Within HSE06, N incorporated on the O sublattice (N_O) in ZrCuSiAs-type LaZnAsO is found to have a transition level above valence band (0/-1) of 0.01 eV and a transition level below conduction band (0/-1) of 1.29 eV.

Y2Zn2In3 (Cmcm) was studied in r2SCAN, where its mean Bader basin volume (Y) equals 18.2 Å³, its mean Bader basin volume (Zn) equals 19.0 Å³ and its mean Bader basin volume (In) equals 29.1 Å³.

Within r2SCAN, TmPtSn (P-62m) is found to have a states at the Fermi level of 0.29 per eV per atom.

Within HSE06, pyrite-type SnO2 (Pa-3) (uniaxial strain ∥ [111]: +0.5%) is found to have a calculated band gap of 2.64 eV. Experimentally, unstrained SnO2 (tetragonal) has a band gap of 3.6 eV (bulk value).

Within r2SCAN, wurtzite AlN (P63mc) is found to have a rms displacement at 298 K (Al, c) of 0.057 Å, a rms displacement at 298 K (Al, perpendicular to c) of 0.054 Å, a rms displacement at 298 K (N, c) of 0.059 Å and a rms displacement at 298 K (N, perpendicular to c) of 0.057 Å.

Within vdW-DF2, SnNI (P4/nmm) is found to have a volume of 26.7 Å³/atom.

Within HSE06, Sn3C2 (I-4m2) (remark: doubtful) is found to have a density of states within about 0.2 eV of the Fermi level of 0.211 states/eV per atom.

Within r2SCAN+rVV10, Sr3Y2UP6 (C2/m) (evaluated at temperature T = 300 K) is found to have a lattice thermal conductivity (a) of 9.5 W/(m K), a lattice thermal conductivity (b) of 8.8 W/(m K) and a lattice thermal conductivity (c) of 8.5 W/(m K).

F-43m CdSe(110) on P3121 Te(10-10) was studied in r2SCAN+rVV10 with HSE06 band edges, where its valence offset (film less substrate) equals -0.85 eV and its conduction offset (film less substrate) equals 0.13 eV.

Within Boltzmann equation in PET-MAD, on a structure that the potential relaxed and DFT didn't, NiPd4O5 (P42/m) (temperature: 300) is found to have a share of the lattice thermal conductivity that is tunnelling between modes at 300 K by the Boltzmann equation in a learned potential of 0.50 %, a share of the heat-carrying phonons' scattering that is by four-phonon collisions at 300 K by the Boltzmann equation in a learned potential of 5.9 %, a free path beyond which half of the heat is carried at 300 K by the Boltzmann equation in a learned potential of 164.1 nm, a lattice thermal conductivity along a at 300 K by the Boltzmann equation in a learned potential of 55.97 W/(m K), a lattice thermal conductivity along b at 300 K by the Boltzmann equation in a learned potential of 55.97 W/(m K) and a lattice thermal conductivity along c at 300 K by the Boltzmann equation in a learned potential of 62.75 W/(m K).

Within PBEsol+DMFT, V8N (P42/mnm) is found to have a largest lasting moment of a d shell in the paramagnet of 0.234 μB, a largest instantaneous moment of a d shell of 1.897 μB and a mass enhancement of the quasiparticles of 1.332.

V6NiSi (Pm-3) was studied in r2SCAN, where its electrons per atom (filled shells, V 3d) equals 4.0, its band centre from the Fermi level (filled shells, V 3d) equals -1.73 eV, its electrons per atom (filled shells, Ni 3d) equals 8.7, its band centre from the Fermi level (filled shells, Ni 3d) equals -2.69 eV, its electrons per atom (filled shells, Si 3p) equals 3.2 and its band centre from the Fermi level (filled shells, Si 3p) equals -3.84 eV.

GdCuO3 (R-3c) was studied in r2SCAN, where its calculated least direct gap equals 0.90 eV.

Within r2SCAN + SOC, MnNiSi (P-62m) is found to have a spin magnetisation of 1.05 T. Experiment gives MnNiSi (Pnma) a saturation moment per atom of 0.773 μB (300 K, at 20 kOe).

Within r2SCAN, BiAlTeO6 (P-31c) is found to have a rms displacement along one axis at 298 K (Bi) of 0.076 Å, a rms displacement along one axis at 298 K (Al) of 0.066 Å, a rms displacement along one axis at 298 K (Te) of 0.056 Å and a rms displacement along one axis at 298 K (O) of 0.079 Å.

Within r2SCAN, the (221) surface of Os2TiAl (P4/mmm) is found to have a work function of 4.45 eV.

TlNdS2 (R-3m) was studied in r2SCAN+rVV10 shifted to the HSE06 gap, where its refractive index at long wavelengths equals 2.57, its electronic permittivity equals 6.58, its refractive index at 589 nm equals 2.75, its birefringence at long wavelengths equals 0.029, its birefringence at 589 nm equals 0.038 and its onset of direct absorption at 1 per μm equals 3.06 eV.

MgGa2SnAs4 (I-42m) was studied in r2SCAN and r2SCAN+rVV10, where its highest polar longitudinal frequency equals 339 cm-1.

Within HSE06, TaPd2 (Immm) (+2.4% isotropic strain within the (001) plane) is found to have a lowest optical phonon at the zone centre (negative if imaginary) of 110.0 cm⁻¹.

Within r2SCAN+rVV10, CsTlRe2O8 (P-3m1) is found to have a nearest neighbours (Re–O) of 1.73 Å, a nearest neighbours (Tl–O) of 2.78 Å and a nearest neighbours (Cs–O) of 3.08 Å.

ordered Hg0.2Cd0.8S (R3m) was studied in HSE06, where its magnetic moment equals 0.00 μB/atom.

Within r2SCAN, GaP (P42/mnm) is found to have a mean Bader charge (Ga) of 0.92 e and a mean Bader charge (P) of -0.92 e.

Within r2SCAN, Mn3Ni3As2P (P-62m) is found to have a shear modulus of 60.7 GPa, a Young's modulus of 156 GPa, a Poisson ratio of 0.29, a density of 7.35 g/cm³, a hydrostatic bulk modulus of 121 GPa and a universal anisotropy index of 0.11.

Ba6Se3TeS2 (C2/m) was studied in r2SCAN+D4, where its lowest optical phonon at the zone centre (negative if imaginary) equals 49.37 cm⁻¹, its mean electronic relative permittivity equals 4.776 and its long-wavelength refractive index (mean over directions) equals 2.185.